Simulation summary

DFT-r2SCAN gives ZrCuGaAl in Pmmm a ΔE_hull of 64 meV per atom, an E_coh of 4.47 eV/atom, a N(E_F) of 0.33 per eV per atom, an unenhanced Sommerfeld coefficient γ of 3.12 mJ/(mol K²) and a mass per unit volume of 6.50 g/cm³. DFT-r2SCAN predicts that Zr5Sn4 in P63/mcm has a ΔE_hull of 0.0 meV per atom, an E_coh of 5.26 eV/atom, a N(E_F) of 0.48 per eV per atom, an unenhanced Sommerfeld coefficient γ of 10.17 mJ/(mol K²), a mass per unit volume of 7.69 g/cm³ and an energy of formation including the spin-orbit interaction of -0.652 eV/atom. DFT-r2SCAN gives Y3Mg3AgAl2 in P-62m a ΔE_hull of 0.0 meV per atom, an E_coh of 3.43 eV/atom, a N(E_F) of 0.42 per eV per atom, an unenhanced Sommerfeld coefficient γ of 9.00 mJ/(mol K²) and a mass per unit volume of 3.93 g/cm³. DFT-r2SCAN predicts that Ru2RhPt in Pmma has a ΔE_hull of 16 meV per atom, an E_coh of 5.94 eV/atom, a N(E_F) of 1.06 per eV per atom, an unenhanced Sommerfeld coefficient γ of 10.00 mJ/(mol K²), a mass per unit volume of 14.85 g/cm³ and an energy of formation including the spin-orbit interaction of -0.015 eV/atom.